Formula; Space group; Functional; Result
C3 La2 W2; C2/m; optPBE-vdW; "conventional cell volume 234.0 Å³; number of formula units Z 2"
Al2 Cr1 Cu1 Ir2 V2; P-4m2; r²SCAN; "unit cell volume (Z = 1) 106.2 Å³; volume per atom 13.27 Å³"
Cd1 H2 O2; P2₁; rev-vdW-DF2; cell volume (10 atoms) 96.10 Å³
Al1 Rh1 Zn2; I-4m2; r²SCAN; "unit cell volume (8 atoms) 109.1 Å³; volume per atom 13.64 Å³"
Pt1 Se6 Sn1 Zr1; P3m1; r²SCAN+rVV10; unit cell volume (Z = 1) 220.3 Å³
Al1 As1 Ga1 N1; Cm; PET-OMat-S (machine-learned potential); "cell volume V (16 atoms) 268.7 Å³; volume per atom 16.79 Å³"
Mg2AsN3; Cmc21; PET-MAD-S 1.6 (machine-learned potential); "cell volume V 287.8 Å³; number of atoms in the cell 24"
cubic perovskite PbZrO₃; -; r²SCAN; "conventional cell volume (Z = 1) 71.97 Å³; volume per atom 14.39 Å³"
TaWMo2P4; Pmm2; MACE-MPA-0 (machine-learned potential); "unit cell volume 115.7 Å³; number of formula units Z 1; volume per atom 14.46 Å³"
Ga1 K1 O4 Si1; P6₃; SCAN; "cell volume V 205.9 Å³; number of formula units Z 2; volume per atom 14.71 Å³"
La3TiBi5; P63/mcm; GGA-PBEsol; "cell volume V 515.7 Å³; number of atoms in the cell 18; volume per atom 28.65 Å³"
C4 La1 Y1; Cmmm; GGA-PBEsol; "conventional cell volume 180.8 Å³; number of atoms in the cell 12"
Nb2 Se8 Ta1 W1; P-6m2; rev-vdW-DF2; "volume of the unit cell 261.1 Å³; number of formula units Z 1"
C₁₂H₁₂NaO₁₂Tb; C222₁; r²SCAN+rVV10; volume of the conventional unit cell (Z = 4) 1526 Å³
KBaHgSb; P-43m; PET-OMat-S+D3(BJ) (machine-learned potential); unit cell volume (16 atoms) 564.0 Å³
Na2 S8 Sn2 Zn3; Pc; r²SCAN; "unit-cell volume 714.3 Å³; number of formula units Z 2"
RuIrO3; Pm; r²SCAN; "conventional cell volume 768.6 Å³; number of atoms in the cell 70"
Hf2 In2 N1; P6₃/mmc; r²SCAN; "unit cell volume (Z = 2) 186.8 Å³; volume per atom 18.68 Å³"
As1 Ta1; I4₁md; GGA-PBEsol; volume of the conventional unit cell (8 atoms) 136.2 Å³
Ge1 N8 Si4 Zr1; Pm; GFN1-xTB (tight binding); unit cell volume (14 atoms) 167.5 Å³
Al1 Co2 Cu2; I4/mmm; PET-OMat-S (machine-learned potential); volume of the conventional unit cell (Z = 2) 115.5 Å³
monoclinic WO₂; P2₁/c; r²SCAN+U; "unit cell volume 135.7 Å³; number of atoms in the cell 12"
B2 Rh1; Pmmn; rSCAN; unit cell volume (Z = 2) 55.06 Å³
Bi2 Ru1; Pnnm; WC; cell volume V (Z = 2) 145.2 Å³
As4 Ba2 Fe3 Ir1; Ibam; r²SCAN; "unit cell volume 850.4 Å³; number of atoms in the cell 40; volume per atom 21.26 Å³"
Ni2Cu; Cmcm; r²SCAN; "unit cell volume (12 atoms) 129.4 Å³; volume per atom 10.78 Å³"
Ga7P2As4Sb; R3m; HSE; cell volume V (hexagonal axes, 42 atoms) 966.0 Å³
Li2TaOsO6; R3; MACE-MPA-0 (machine-learned potential); "unit-cell volume (hexagonal axes) 320.1 Å³; number of formula units Z 3"
Cd2 In1 Na1 S4; I-42m; HSE; "volume of the unit cell 417.9 Å³; number of formula units Z 2"
In1 Mn2 Rh3; Cmmm; r²SCAN; "cell volume V 178.8 Å³; number of formula units Z 2"
BaSc4Zn5; P4/mmm; r²SCAN; "unit-cell volume 206.2 Å³; number of atoms in the cell 10"
Ga1 Rb1 Te2; I4/mcm; GGA-PBE; "cell volume V (16 atoms) 576.2 Å³; volume per atom 36.01 Å³"